{"compound": "rhombohedral strontium bismuth oxide (SrBiO₃)", "space_group": "R3̄, #148", "method": "r2SCAN", "weighted surface energy of the Wulff shape [J/m^2]": 0.67, "flatness of the equilibrium crystal habit": 1, "elongation of the equilibrium morphology": 1.04, "equilibrium crystal shape (ECS) sphericity Ψ": 0.95, "formation energy at a particle size of 5 nm [eV per atom]": -1.890}